{"formula": "Pb3BiNiNb3O13", "sg": "Pc, No. 7", "case": "temperature: 300", "xc": "r²SCAN", "remark": "without scattering by spins", "LTC in the direction of easiest heat flow at 300 K from the phonon Boltzmann equation at the r2SCAN level [W/m·K]": 1.07, "isotopically pure average lattice thermal conductivity at 300 K (r2SCAN, BTE) [W/m·K]": 0.98, "lattice thermal conductivity κ_a at 300 K from r2SCAN BTE calculations [W/m·K]": 1.02, "r2SCAN lattice thermal conductivity κ_L in the b direction at 300 K from the phonon Boltzmann equation [W/m·K]": 1.07, "lattice thermal conductivity along the c axis at 300 K (BTE, r2SCAN) [W/m·K]": 0.85}